Simulation summary

Li$_2$WO$_4$ (lithium tungsten oxide) (R-3), at 300 K by DFT-r2SCAN → lattice thermal conductivity within one 100 nm grain (a) 2.0 W/(m K), lattice thermal conductivity within one 100 nm grain (b) 2.0 W/(m K), lattice thermal conductivity within one 100 nm grain (c) 2.8 W/(m K)
WSb$_2$O$_6$ (P-1) by DFT-r2SCAN → strongest infrared line 370 cm-1, strongest infrared line's intensity 1331 km/mol, total infrared intensity 13621 km/mol, highest polar longitudinal frequency 950 cm-1
Cu$_5$Au$_4$Zn (C2/m) by DFT-r2SCAN → permittivity at 633 nm (ε1) -11, permittivity at 633 nm (ε2) 6.0
Ba$_2$Cu$_4$GaGe$_3$ (P-4m2) by DFT-r2SCAN → interband ε2 (0.5 eV) 44, interband ε2 (0.75 eV) 30, interband ε2 (1 eV) 28, interband ε2 (1.25 eV) 24, interband ε2 (1.5 eV) 17, interband ε2 (2 eV) 11
HfZr$_2$Pt$_4$Ge$_4$ (Immm) by DFT-HSE06 → computed band gap 0.00 eV
WO(P2O7) (C2/m), F on O's site, site 4i at 0.01 0 0.76 by DD-RSH-CAM (remark: further charges may be stable) → transition level above valence band (+1/0) 3.29 eV, transition level below conduction band (+1/0) 2.10 eV
Li$_3$Te$_2$ (P-3m1) by PET-OMAD-S (machine-learned potential) → lowest optical phonon at the zone centre (negative if imaginary) 31.44 cm⁻¹
Sr$_3$LaSi$_8$ (P-4m2) by DFT-r2SCAN → bulk modulus 64 GPa
TiGeCl6 (R3) by DD-RSH-CAM with spin-orbit coupling → computed excess of the least direct gap over the band gap by DD-RSH-CAM 0.10 eV
P-4m2 Si3Ge(112) [diamond structure (110)] on Pbcn BiVO4(010) by r2SCAN+rVV10 → work of separation 1.45 J/m², shortest distance across 1.66 Å, interface dipole -0.108 eV
NbVCrMn (F-43m) by DFT-r2SCAN → interband ε2 (3 eV) 27, interband ε2 (5 eV) 15
Zr$_2$Al$_2$O$_7$ glass by r2SCAN+rVV10 (remark: a learned potential made the glass) → density 4.53 g/cm³